Simulation summary

We ran r2SCAN on ZnSiP (C2/m) (calculated at 600 K) and found that its κ<sub>L</sub> along a in a single 100 nm grain is 6.3 W/(m·K), its phonon thermal conductivity in the b direction inside one 100 nm grain is 7.1 W/(m·K) and its lattice contribution to the thermal conductivity along c within one grain of size 100 nm is 1.5 W/(m·K). When ZrCrGe (Pnma) is calculated with r2SCAN, the number of 4p electrons per germanium atom in filled states is 3.2 and the DOS-weighted average of E − E<sub>F</sub> over occupied Ge 4p states is -3.05 eV. When CdClI (P2<sub>1</sub>/m) (+2.4% [001] uniaxial strain) is calculated with rev-vdW-DF2, the conduction-band effective mass is 0.28 m_e. We ran perturbation theory (r2SCAN) on K<sub>2</sub>Mg<sub>3</sub>SiP<sub>4</sub> (C222) and found that its high-frequency dielectric constant used as input to AMSET is 5.6. When BaMg<sub>2</sub>Pd (Cmcm) is calculated with r2SCAN, the shear modulus of elasticity is 17.9 GPa, the elastic modulus is 45.4 GPa, the Poisson ratio (ν) is 0.27, the crystallographic density D<sub>x</sub> is 4.43 g/cm^3, the B is 31.6 GPa and the universal anisotropy is 0.36. We ran PBEsol on Pb<sub>2</sub>V<sub>2</sub>O<sub>5</sub>(SeO<sub>3</sub>)<sub>2</sub> (P-1) and found that its cell length a is 6.817 Å, its lattice parameter b is 7.156 Å, its c lattice constant is 9.804 Å, its interaxial angle alpha is 96.83 deg and its interaxial angle β is 93.20 deg. We ran HSE06 on Magnéli phase V<sub>7</sub>O<sub>13</sub> and found that its m<sub>e</sub>* (lightest direction) is 1.7 m_e, its largest eigenvalue of the electron effective-mass tensor is 33 m_e, its density-of-states mass of conduction electrons is 3.0 m_e, its effective density of states for electrons at T = 300 K is 1.3e+20 per cm³, its hole effective mass is 2.7 m_e and its hole effective mass along the lightest direction is 1.4 m_e. We ran r2SCAN on K<sub>4</sub>IBrCl<sub>2</sub>F<sub>4</sub> (Amm2) and found that its theoretical band gap is 2.25 eV. We ran r2SCAN+rVV10 with HSE06 band edges on a Cl monovacancy in Be<sub>2</sub>Te<sub>7</sub>Cl<sub>6</sub> (Pnnm) (8h position, fractional coordinates 0.14, 0.15, 0.15) and found that its (+/−) defect level above the top of the valence band is 0.96 eV and its (+/−) defect level below the bottom of the conduction band is 0.83 eV. When a L10 MnPt (101)/cubic LaRh<sub>2</sub> (111) stack is calculated with r2SCAN+rVV10, the work of separation per unit area is 2.96 J/m², the minimum interfacial distance is 2.66 Å and the contact potential difference Φ(MnPt) − Φ(LaRh<sub>2</sub>) is 2.04 eV. We ran r2SCAN+U on AgMnV<sub>2</sub>O<sub>7</sub> (C2) (remark: without LO-TO splitting) and found that its highest optical phonon frequency at Γ is 896 cm-1. We ran r2SCAN + SOC on electrons in BaSi<sub>7</sub>N<sub>10</sub> (Pc) and found that its S at carrier concentration 1e+18 cm⁻³ and T = 300 K is -476 μV K⁻¹, its S at carrier concentration 1e+19 cm⁻³ and T = 300 K is -280 μV K⁻¹, its S at carrier concentration 1e+20 cm⁻³ and T = 300 K is -109 μV K⁻¹ and its S at carrier concentration 1e+21 cm⁻³ and T = 300 K is -21 μV K⁻¹. We ran r2SCAN+rVV10 on K<sub>4</sub>FeSe<sub>4</sub> (P4<sub>2</sub>/nmc) and found that its net magnetic moment μ is 0.44 Bohr magnetons per atom. When CoNi<sub>3</sub>Si<sub>8</sub> (Pm-3m) is calculated with r2SCAN, the compression modulus is 177 GPa. When Pt<sub>2</sub>Cu<sub>3</sub> (R-3m) (under biaxial strain of -2.4% in the (0001) plane) is calculated with MEAM (force field), the lowest zone-center optical phonon frequency (negative if imaginary) is 37.96 cm-1. When V8Rh (I4/mmm) (+2.4% uniaxial strain along [001], other dimensions held) is calculated with PBEsol, the lowest zone-center optical phonon frequency (negative if imaginary) is 141.4 cm-1.